Calculated properties

Calculations on Ba<sub>2</sub>RhAgIn<sub>6</sub> (space group P-3m1) with r²SCAN yield a Ba 5d partial density of states at the Fermi level per eV per Ba atom of 0.55, a Rh 4d partial density of states at the Fermi level per eV per Rh atom of 0.80, an Ag 4d partial density of states at the Fermi level per eV per Ag atom of 0.079, an In 5s partial density of states at the Fermi level per eV per In atom of 0.065 and an In 5p partial density of states at the Fermi level per eV per In atom of 0.49. Calculations on Y<sub>5</sub>PTe<sub>5</sub> (space group C2/m) with r2SCAN+rVV10 yield an Y 4d partial density of states at the Fermi level per eV per Y atom of 0.66, a P 3p partial density of states at the Fermi level per eV per P atom of 0.053, a Te 5s partial density of states at the Fermi level per eV per Te atom of 0.002 and a Te 5p partial density of states at the Fermi level per eV per Te atom of 0.069. Calculations on BaCu<sub>2</sub>As<sub>2</sub> (space group I4/mmm) with r²SCAN yield a Ba 5d partial density of states at the Fermi level per eV per Ba atom of 0.32, a Cu 3d partial density of states at the Fermi level per eV per Cu atom of 0.24, an As 4s partial density of states at the Fermi level per eV per As atom of 0.021 and an As 4p partial density of states at the Fermi level per eV per As atom of 0.71. With r²SCAN, we obtain for rock-salt ruthenium monohydride a Ru 4d partial density of states at the Fermi level per eV per Ru atom of 1.04 and a H 1s partial density of states at the Fermi level per eV per H atom of 0.014. With r²SCAN, we obtain for LaAg3Au (space group P21/m) a La 5d partial density of states at the Fermi level per eV per La atom of 1.24, a La 4f partial density of states at the Fermi level per eV per La atom of 0.13, an Ag 4d partial density of states at the Fermi level per eV per Ag atom of 0.046 and an Au 5d partial density of states at the Fermi level per eV per Au atom of 0.061. Calculations on V<sub>6</sub>Mo<sub>5</sub>Ge (space group Immm) with r²SCAN yield a V 3d partial density of states at the Fermi level per eV per V atom of 0.68, a Mo 4d partial density of states at the Fermi level per eV per Mo atom of 0.35, a Ge 4s partial density of states at the Fermi level per eV per Ge atom of 0.037 and a Ge 4p partial density of states at the Fermi level per eV per Ge atom of 0.20. Calculations on Sr<sub>6</sub>BiSe<sub>4</sub> (space group Cmcm) with r2SCAN+rVV10 yield a Sr 4d partial density of states at the Fermi level per eV per Sr atom of 0.038, a Bi 6s partial density of states at the Fermi level per eV per Bi atom of 0.001, a Bi 6p partial density of states at the Fermi level per eV per Bi atom of 0.019 and a Se 4p partial density of states at the Fermi level per eV per Se atom of 0.001. Calculations on Ba<sub>3</sub>Sr<sub>2</sub>Au<sub>4</sub>Zn<sub>2</sub> (space group P-3m1) with r2SCAN+rVV10 yield a Ba 5d partial density of states at the Fermi level per eV per Ba atom of 0.91, a Sr 4d partial density of states at the Fermi level per eV per Sr atom of 0.60, an Au 5d partial density of states at the Fermi level per eV per Au atom of 0.040 and a Zn 3d partial density of states at the Fermi level per eV per Zn atom of 0.005. With r²SCAN, we obtain for NbW<sub>5</sub>Mo<sub>4</sub> (space group P4/mmm) a Nb 4d partial density of states at the Fermi level per eV per Nb atom of 0.50, a W 5d partial density of states at the Fermi level per eV per W atom of 0.39 and a Mo 4d partial density of states at the Fermi level per eV per Mo atom of 0.36. Calculations on Ca<sub>6</sub>Bi<sub>2</sub>P (space group P2<sub>1</sub>/c) with r2SCAN+rVV10 yield a Ca 3d partial density of states at the Fermi level per eV per Ca atom of 0.12, a Bi 6s partial density of states at the Fermi level per eV per Bi atom of 0.006, a Bi 6p partial density of states at the Fermi level per eV per Bi atom of 0.045 and a P 3p partial density of states at the Fermi level per eV per P atom of 0.018. Calculations on Sr<sub>2</sub>Pd<sub>2</sub>Ga<sub>3</sub> (space group C2/m) with r²SCAN yield a Sr 4d partial density of states at the Fermi level per eV per Sr atom of 0.36, a Pd 4d partial density of states at the Fermi level per eV per Pd atom of 0.18, a Ga 4s partial density of states at the Fermi level per eV per Ga atom of 0.037 and a Ga 4p partial density of states at the Fermi level per eV per Ga atom of 0.44. Calculations on C14 Laves phase ThMn<sub>2</sub> with r²SCAN yield a Th 6d partial density of states at the Fermi level per eV per Th atom of 0.77, a Th 5f partial density of states at the Fermi level per eV per Th atom of 0.38 and a Mn 3d partial density of states at the Fermi level per eV per Mn atom of 0.52. Calculations on LaNiPdSnAs (space group P4/nmm) with r²SCAN yield a La 5d partial density of states at the Fermi level per eV per La atom of 0.51, a La 4f partial density of states at the Fermi level per eV per La atom of 0.069, a Ni 3d partial density of states at the Fermi level per eV per Ni atom of 0.58, a Pd 4d partial density of states at the Fermi level per eV per Pd atom of 0.31, a Sn 5s partial density of states at the Fermi level per eV per Sn atom of 0.028 and a Sn 5p partial density of states at the Fermi level per eV per Sn atom of 0.49. With r²SCAN, we obtain for Cs<sub>3</sub>AgHg<sub>2</sub>F<sub>9</sub> (space group P-3m1) an Ag 4d partial density of states at the Fermi level per eV per Ag atom of 1.01, a Hg 5d partial density of states at the Fermi level per eV per Hg atom of 0.077 and a F 2p partial density of states at the Fermi level per eV per F atom of 0.097. With r²SCAN, we obtain for Sc8SiSe4S3 (space group R-3m) a Sc 3d partial density of states at the Fermi level per eV per Sc atom of 0.79, a Si 3p partial density of states at the Fermi level per eV per Si atom of 0.077, a Se 4p partial density of states at the Fermi level per eV per Se atom of 0.069 and a S 3p partial density of states at the Fermi level per eV per S atom of 0.039. Calculations on SrLa<sub>2</sub>P (space group R3m) with r2SCAN+rVV10 yield a Sr 4d partial density of states at the Fermi level per eV per Sr atom of 0.26, a La 5d partial density of states at the Fermi level per eV per La atom of 0.34, a La 4f partial density of states at the Fermi level per eV per La atom of 0.032 and a P 3p partial density of states at the Fermi level per eV per P atom of 0.029.